Simulation summary

tetragonal Mg5PdIn2 (space group I4/mmm) was studied in r2SCAN, where its bare intraband plasma frequency ħω_p equals 7.19 eV, its lowest bare plasma energy over all polarisations equals 6.68 eV, its first (lowest) plasmon energy equals 12.06 eV, its plasmonic quality factor −ε_1/ε_2 at 633 nm equals 1.3, its solar absorptivity of the opaque material equals 19 % and its daylight transmittance of a 10 nm film equals 20 %. Within r2SCAN, tetragonal RuO2F2 (space group P41212) is found to have a bare intraband plasma frequency ħω_p of 1.72 eV, a lowest bare plasma energy over all polarisations of 1.17 eV, a first (lowest) plasmon energy of 4.28 eV, a transparency window width above the plasmon energy of 0.00 eV, a solar absorptivity of the opaque material of 50 % and a daylight transmittance of a 10 nm film of 52 %. hexagonal Sc4AuC3 (space group P63/mmc) was studied in r2SCAN, where its bare intraband plasma frequency ħω_p equals 2.64 eV, its lowest bare plasma energy over all polarisations equals 1.30 eV, its first (lowest) plasmon energy equals 12.10 eV, its plasmonic quality factor −ε_1/ε_2 at 633 nm equals 0.07, its solar absorptivity of the opaque material equals 45 % and its daylight transmittance of a 10 nm film equals 23 %. orthorhombic VW4Mo3 (space group Immm) was studied in r2SCAN, where its bare intraband plasma frequency ħω_p equals 6.97 eV, its lowest bare plasma energy over all polarisations equals 6.67 eV, its first (lowest) plasmon energy equals 10.85 eV, its plasmonic quality factor −ε_1/ε_2 at 633 nm equals 0.05, its solar absorptivity of the opaque material equals 36 % and its daylight transmittance of a 10 nm film equals 17 %. Within r²SCAN+rVV10, tetragonal Sr2AgBi (space group P4/mmm) is found to have a bare intraband plasma frequency ħω_p of 3.07 eV, a lowest bare plasma energy over all polarisations of 2.20 eV, a first (lowest) plasmon energy of 10.52 eV, a plasmonic quality factor −ε_1/ε_2 at 633 nm of 0.09, a solar absorptivity of the opaque material of 51 % and a daylight transmittance of a 10 nm film of 37 %. Within r2SCAN, orthorhombic CaGa2 (space group Imma) is found to have a bare intraband plasma frequency ħω_p of 3.34 eV, a lowest bare plasma energy over all polarisations of 2.75 eV, a first (lowest) plasmon energy of 13.30 eV, a solar absorptivity of the opaque material of 43 %, a daylight transmittance of a 10 nm film of 14 % and an energy width ΔE of the hyperbolic window of 0.00 eV. tetragonal Zr4NbNi4P4 (space group I4/m) was studied in r2SCAN, where its bare intraband plasma frequency ħω_p equals 2.74 eV, its lowest bare plasma energy over all polarisations equals 2.53 eV, its first (lowest) plasmon energy equals 19.93 eV, its solar absorptivity of the opaque material equals 48 %, its daylight transmittance of a 10 nm film equals 29 % and its energy width ΔE of the hyperbolic window equals 0.00 eV. MgCu4ZnGa2 (space group P4/mmm) was studied in r2SCAN, where its bare intraband plasma frequency ħω_p equals 7.93 eV, its lowest bare plasma energy over all polarisations equals 7.48 eV, its first (lowest) plasmon energy equals 13.96 eV, its solar absorptivity of the opaque material equals 29 %, its daylight transmittance of a 10 nm film equals 16 % and its energy width ΔE of the hyperbolic window equals 0.00 eV.